Computed values

With r2SCAN+U, we obtain for Ga2VMoO6 (C2/c) (at 300 K) a phonon frequency below which 50% of the heat is carried of 60 cm^-1 and a phonon frequency below which 90% of the heat is carried of 182 cm^-1.
Calculations on RhIn2 (Cmc21) (uniaxial strain ∥ [001]: +3%, transverse dimensions constant) with PBEsol yield a wavenumber of the lowest-lying optical phonon at the Brillouin zone centre (negative if imaginary) of 33.87 cm^-1.
With r2SCAN+rVV10, we obtain for K3La3USe8 (R-3m) a ΔE_hull of 32 meV/atom, an atomisation energy per atom of 4.84 eV per atom, a theoretical density of 4.65 g cm⁻³ and a spin-orbit-corrected formation energy per atom of -1.968 eV per atom.
Calculations on EuPdTl2 (Cmcm) with r2SCAN yield a DOS at EF with SOC of 0.74 per eV per atom.
With r2SCAN, we obtain for PtAu2 (R-3m) a number of electrons in occupied 5d states per Pt atom of 9.1, an EF-referenced center of mass of the occupied Pt 5d partial DOS of -2.74 eV, a number of electrons in occupied 5d states per Au atom of 9.7 and an EF-referenced center of mass of the occupied Au 5d partial DOS of -4.26 eV.
Calculations on SrNiAl4Si2 (P4/mmm) with r2SCAN yield a number of electrons in occupied 3d states per Ni atom of 8.9, an EF-referenced center of mass of the occupied Ni 3d partial DOS of -2.87 eV, a number of electrons in occupied 3p states per Al atom of 2.2, an EF-referenced center of mass of the occupied Al 3p partial DOS of -4.25 eV, a number of electrons in occupied 3p states per Si atom of 3.3 and an EF-referenced center of mass of the occupied Si 3p partial DOS of -3.85 eV.
Calculations on LaYZn2As2O2 (P4mm) (at 300 K) with r2SCAN yield a third-order force as a percentage of the second-order force for classical thermal displacements of 18, a percentage share of four-phonon interactions in the scattering of heat-conducting phonons of 8 and a coherences' conductivity κC as a percentage of total lattice thermal conductivity of 4.
With r2SCAN, we obtain for the (110) surface of TiSb2 (I4/mcm) a WF of 4.97 eV.
Calculations on Y3Mg2RhIr2Sn (Amm2) with r2SCAN yield an EFG Vzz (Mg) of -0.69 ×10²¹ V/m², a η of the EFG at Mg of 0.18, a Mg quadrupolar coupling constant CQ (absolute value) of 3.30 MHz, a maximum magnesium nuclear quadrupole resonance (NQR) frequency of 0.985 MHz and an EFG Vzz (Rh) of -5.42 ×10²¹ V/m².
Calculations on the cubic GaN(100)/cubic Lu2O3(100) heterojunction with r2SCAN+rVV10 with HSE06 band edges yield a VBO (film relative to the substrate) of 1.62 eV and a CBO (film relative to the substrate) of -1.09 eV.
With PBEsol, we obtain for TaAu2 (P63/mmc) (remark: without LO-TO splitting) a maximum zone-center phonon frequency (no LO-TO splitting) of 171 cm^-1.
With r2SCAN, we obtain for Ta3Sb2 (R-3m) a volume per atom of 21.2 Å³ per atom.